First-principles data

Mn₂Sn₃Pb [No. 42] | DFT (PBEsol) | volume of the unit cell: 468.4 Å³ | number of formula units Z: 4
Ni₄SiGe₃ [No. 6] | MACE-MPA-0 (machine-learned potential) | unit cell volume (8 atoms): 106.3 Å³